Calculated properties

formula  space group  method  result
orthorhombic Y2Mo3O12  Pbcn  r2SCAN  depth of the self-trapped electron's level 1.91 eV; electron self-trapping energy 0.74 eV
La2Zr2O7 pyrochlore  -  r2SCAN  depth of the self-trapped electron's level 2.16 eV; electron self-trapping energy 0.85 eV; depth of the level of an electron self-trapped on Zr 2.16 eV